Simulation summary

Compound, Symmetry, Theory, Remark, Result, experiment
PdNb3S6, P6_322, DFT-r2SCAN, -, density 5.28 g/cm³, -
α-SnO, P4/nmm, r2SCAN+rVV10, -, density 6.52 g/cm³; energy above competing phases 39 meV/atom; cohesive energy 4.58 eV/atom; states at Fermi level 0.02 per eV per atom, "density 6.446 g/cm³ (tetragonal, 273 K), cohesive energy 837.1 kJ/mol (standard enthalpy of atomisation at 298 K)"
CrRh3, Pm-3m, DFT-r2SCAN, -, density 11.05 g/cm³; energy above competing phases -27 meV/atom; cohesive energy 5.11 eV/atom; states at Fermi level 0.95 per eV per atom, -
Cu3MgS8, R-3, DFT-r2SCAN, -, density 3.88 g/cm³; energy above competing phases 38 meV/atom; cohesive energy 3.46 eV/atom; states at Fermi level 0.43 per eV per atom, -
LiTi3CN3, Pmmm, DFT-r2SCAN, -, density 4.49 g/cm³; cohesive energy 6.12 eV/atom; states at Fermi level 0.073 per eV per atom, -
CdZn3Se4, P-43m, DFT-r2SCAN, -, density 5.36 g/cm³; energy above competing phases 14 meV/atom, -
Ba2SrWO6, R-3, DFT-r2SCAN, -, density 6.73 g/cm³, -
SrMoSiO6, P-1, DFT-r2SCAN, -, density 3.75 g/cm³; energy above competing phases 56 meV/atom; cohesive energy 6.04 eV/atom, -
Os2Si, Fm-3m, DFT-r2SCAN, -, density 15.26 g/cm³; cohesive energy 6.75 eV/atom; states at Fermi level 1.078 per eV per atom, -
amorphous Ga59Sn33In8 oxide, -, r2SCAN+rVV10, a learned potential made the glass, density 5.961 g/cm³; Young's modulus 128.981 GPa; mean coordination of the cations 5.163; mean bond length 1.987 Å; formation energy -1.889 eV/atom, -
Cr3GaN, P-4m2, DFT-r2SCAN, -, density 6.35 g/cm³; energy above competing phases 45 meV/atom; cohesive energy 3.97 eV/atom; states at Fermi level 0.48 per eV per atom, -
a-FeYB (atomic ratio Fe:Y:B = 73:10:17), -, DFT-r2SCAN, a learned potential made the glass, density 6.818 g/cm³; formation energy 0.034 eV/atom, -